Compound & Symmetry & Method & Result \\
\hline
Cd$_{3}$I$_{2}$ & #70 & r2SCAN+D4 & cell volume V 1490 Å³; number of formula units Z 8; volume per atom 37.24 Å³ \\
CaCd5P4 & P-3m1 & HSE06 & cell volume V (10 atoms) 220.0 Å³ \\
LiMoN2 & R3m & r²SCAN & cell volume V (hexagonal axes) 115.4 Å³; number of formula units Z 3 \\
SrCaAu$_{2}$Zn & #44 & r2SCAN+SOC & cell volume V 243.2 Å³; number of atoms in the cell 10 \\
M-type ErTaO$_{4}$ & - & r²SCAN & cell volume V 286.8 Å³; number of atoms in the cell 24 \\
NaInSi$_{2}$O$_{6}$ pyroxene & - & r²SCAN & cell volume V (40 atoms) 466.0 Å³ \\
Ca$_{3}$Co$_{5}$Al$_{2}$Si$_{5}$ & #107 & r²SCAN & cell volume V 464.1 Å³; number of formula units Z 2 \\
ZrFe2Co6Al3 & Immm & r²SCAN & cell volume V 291.6 Å³; number of formula units Z 2 \\
Li$_{2}$ZnMo$_{2}$N$_{4}$ & #186 & r²SCAN & cell volume V 166.0 Å³; number of atoms in the cell 18; volume per atom 9.220 Å³ \\
BeSiN$_{2}$ & #26 & r²SCAN & cell volume V (Z = 2) 66.40 Å³ \\
LiBi8InTe14 & P2/m & PBE+D3(BJ) & cell volume V (Z = 1) 773.6 Å³ \\
In$_{2}$AlSb$_{3}$ & #164 & PET-OMat-S (machine-learned potential) & cell volume V (Z = 1) 164.3 Å³ \\